DFT results

We ran DFT (r2SCAN) on AsSZr [Immm] and found that its ρλ product along the least favorable axis is 181 ×10⁻¹⁶ Ω m².
When Ce$_{2}$In$_{8}$Rh [P4/mmm] is calculated with DFT (r2SCAN), the ρλ product along the least favorable axis is 37.3 ×10⁻¹⁶ Ω m².
When Co$_{5}$Si [Cmmm] is calculated with DFT (r2SCAN), the ρλ product along the least favorable axis is 14.8 ×10⁻¹⁶ Ω m² and the spin polarization of the current is 37 %.
When SSc$_{6}$Se$_{3}$Si$_{2}$ [C2/m] is calculated with DFT (r2SCAN), the ρλ product along the least favorable axis is 26.4 ×10⁻¹⁶ Ω m².
We ran DFT (r2SCAN) on Pd$_{2}$RhS$_{2}$ [Ibam] and found that its ρλ product along the least favorable axis is 26.0 ×10⁻¹⁶ Ω m².
We ran r²SCAN+rVV10 on CoNi$_{2}$Te$_{3}$ [P2$_{1}$/m] and found that its ρλ product along the least favorable axis is 42.9 ×10⁻¹⁶ Ω m² and its spin polarization of the current is 54 %.
When Au$_{4}$CrPd$_{3}$ [Immm] is calculated with DFT (r2SCAN), the ρλ product along the least favorable axis is 18.4 ×10⁻¹⁶ Ω m².
When Rh$_{2}$SbSn [Pmn2$_{1}$] is calculated with DFT (r2SCAN), the ρλ product along the least favorable axis is 65.6 ×10⁻¹⁶ Ω m².